formula, symmetry, method, result
K₃CeTb₂S₆, C2/m, r2SCAN+rVV10, distance to the next valence band of its spin 1.99 eV; distance to the valence top of the other spin 1.97 eV
C₂₀H₃₀MnN₁₆O₄S₂, P1̄, r2SCAN+rVV10, distance to the next valence band of its spin 0.04 eV; distance to the valence top of the other spin 1.38 eV
MnIn6Cl8, R-3, r2SCAN+U+rVV10, distance to the next valence band of its spin 0.00 eV